derived from the RPA on the spins' coupling (on r²SCAN+U's orbitals) run on F5OV2 (space group P1) (remark: too small to rank the orders) finished: EFM − E_AFM for the lowest antiparallel configuration (RPA) = 1.8 meV per magnetic atom
derived from the RPA on the spins' coupling (on r²SCAN+U's orbitals) run on LiMnO4P (space group Cc) (remark: too small to rank the orders) finished: EFM − E_AFM for the lowest antiparallel configuration (RPA) = 2.8 meV per magnetic atom